Calculated properties

[HSE06 hybrid DFT] AgInSeS in Cc, F at the S position: ε(+1/0) − E_v = 1.21 eV, donor ionization energy (+1/0) = 0.01 eV
[r²SCAN+rVV10] CsBiSeS in R3m: magnitude of C_Q(Bi) = 16.8 MHz, Bi NQR frequency ν_NQR (highest line) = 2.80 MHz, electric field gradient V_zz at Se = -2.16 ×10²¹ V/m², EFG asymmetry parameter η at the Se site = 0.00, electric field gradient V_zz at S = -2.19 ×10²¹ V/m², EFG asymmetry parameter η at the S site = 0.00
[r2SCAN meta-GGA] La3SbO7 in Cmcm: band gap pressure coefficient = 31.9 meV/GPa, theoretical hydrostatic deformation potential of the gap (dE_g/dlnV) = -3.96 eV, inverse volume compressibility = 124 GPa
[r2SCAN meta-GGA] YRhGa3Ge in I4mm: shear modulus of elasticity = 44.6 GPa, Young's modulus of elasticity = 116 GPa, Poisson's ratio = 0.30, ρ = 7.14 g/cm³, inverse volume compressibility = 96.0 GPa, universal elastic anisotropy (A_U) = 0.28
[r²SCAN+rVV10] RbNaIn2I6 in R3: electric field gradient V_zz at Rb = 2.47 ×10²¹ V/m², EFG asymmetry parameter η at the Rb site = 0.00, magnitude of C_Q(Rb) = 7.98 MHz, Rb NQR frequency ν_NQR (highest line) = 3.99 MHz, electric field gradient V_zz at Na = 0.145 ×10²¹ V/m², EFG asymmetry parameter η at the Na site = 0.00
[r²SCAN+rVV10] BiInCl6 in C2: theoretical band gap of the monolayer = 4.24 eV, theoretical minimum vertical band gap of the free-standing layer = 4.31 eV, theoretical single-layer band gap including spin-orbit interaction = 3.33 eV
[r²SCAN+U] NaNi(CO3)2 in R-3: heat of formation = -1.53 eV per atom
[HSE06 hybrid DFT] rhombohedral Ba2BiSbO6, K at the Ba position: acceptor ionization energy (0/−1) = 0.01 eV, E_c − ε(0/−1) = 2.85 eV
[r²SCAN+rVV10] a-Hf0.59Zr0.24Al0.17Ox (remark: a learned potential made the glass): mass density = 7.742 g/cm³, Young's modulus of elasticity = 163.626 GPa, mean cation coordination number = 6.241, average bond length = 2.077 Å, energy of formation from the elements = -3.640 eV per atom
[r²SCAN+rVV10] InGeTe in R-3m: occupied Ge 4p band center relative to the Fermi level = -3.36 eV, 5s orbital population per Te atom (occupied states) = 1.7, occupied Te 5s band center relative to the Fermi level = -11.30 eV, 5p orbital population per Te atom (occupied states) = 4.3, occupied Te 5p band center relative to the Fermi level = -2.85 eV
[r2SCAN meta-GGA] Cs2IF7 in C2/c: mean net atomic charge of Cs from Bader analysis = 0.94 e, mean net atomic charge of I from Bader analysis = 3.09 e, mean net atomic charge of F from Bader analysis = -0.71 e
[r²SCAN+rVV10] a-Al0.52P0.27B0.21Ox (remark: a learned potential made the glass): mass density = 2.49 g/cm³
[r²SCAN+rVV10] C10H17N3O5S in P21: 2p orbital population per C atom (occupied states) = 2.6, centre of gravity of the occupied C 2p states with respect to the top of the valence band = -5.66 eV, 1s orbital population per H atom (occupied states) = 0.5, centre of gravity of the occupied H 1s states with respect to the top of the valence band = -6.91 eV, 2p orbital population per O atom (occupied states) = 4.7, centre of gravity of the occupied O 2p states with respect to the top of the valence band = -5.33 eV
[r2SCAN meta-GGA] UPtGe in Pnma: U 6d PDOS at E_F (states/eV/U atom) = 0.22, U 5f PDOS at E_F (states/eV/U atom) = 1.11, Pt 5d PDOS at E_F (states/eV/Pt atom) = 0.15, Ge 4s PDOS at E_F (states/eV/Ge atom) = 0.010, Ge 4p PDOS at E_F (states/eV/Ge atom) = 0.15
[r²SCAN+rVV10] Ag3CuCl4 in I-42m: energy above hull (E_hull) = 64 meV/atom, cohesive energy E_c = 2.96 eV per atom, ρ = 5.30 g/cm³
[HSE06 + spin-orbit coupling] BaLaAgTe2Se in Cmcm: electrical conductivity per relaxation time σ/τ of the undoped material at 900 K = 0.00065 ×10¹⁸ per Ω m s
[r²SCAN+rVV10] MgCdTeSe in I212121: incompressibility = 46 GPa
[r²SCAN+SOC] In5P2Sb3 in Immm, (010)-oriented surface, 8.7 Å film: electronic DOS in a window of about ±0.2 eV centered on the Fermi energy = 0.558 states/eV per atom
[r2SCAN meta-GGA] Sr2PdGe in Amm2: elastic modulus c44 = 22.2 GPa, elastic modulus c55 = 15.4 GPa, elastic modulus c66 = 7.4 GPa
[MACE-MPA-0 (machine-learned potential)] Ca2Al3 in Immm: average volume per atom = 24.5 Å^3/atom
[r²SCAN+rVV10] AgInTe2 in P-4m2: Ag-projected mean phonon frequency = 80 1/cm, In-projected mean phonon frequency = 113 1/cm, Te-projected mean phonon frequency = 107 1/cm
[HSE06 hybrid DFT] TaW2MoP4 in P3m1: theoretical band gap = 0.00 eV
[r2SCAN meta-GGA] Nb5Si2Sb in I4/mcm, 121Sb Mössbauer spectrum: Sb isomer shift relative to InSb = 2.86 mm/s, eQV_zz(Sb) = -3.49 mm/s, electric field gradient V_zz at Sb = 7.96 ×10²¹ V/m², EFG asymmetry parameter η at the Sb site = 0.00
[r2SCAN meta-GGA] BaCaTiO4 in P21/m: energy above hull (E_hull) = 98 meV/atom, cohesive energy E_c = 6.14 eV per atom, ρ = 4.08 g/cm³